DFT results

Au1 Ba4 Pt3 [Pmm2]
functional: DFT-r2SCAN
elastic constant C44: 18.4 GPa
elastic constant C55: 15.3 GPa
elastic constant C66: 23.8 GPa

Ca5 Cd1 O6 [C2/m]
functional: DFT-r2SCAN
elastic constant C44: 74.7 GPa
elastic constant C55: 75.2 GPa
elastic constant C66: 74.5 GPa
elastic constant C15: -0.1 GPa
elastic constant C25: 0.4 GPa
elastic constant C35: 0.3 GPa

Au5 Hf1 [C2/m]
functional: DFT-r2SCAN
elastic constant C44: 42.0 GPa
elastic constant C55: 23.6 GPa
elastic constant C66: 66.8 GPa
elastic constant C15: -1.9 GPa
elastic constant C25: -11.2 GPa
elastic constant C35: 6.3 GPa

Ca3 Mg7 Zn2 [R-3m]
functional: DFT-r2SCAN
elastic constant C11: 61.8 GPa
elastic constant C12: 21.1 GPa
elastic constant C13: 20.9 GPa
elastic constant C33: 72.8 GPa
elastic constant C44: 25.7 GPa
elastic constant C14: 4.7 GPa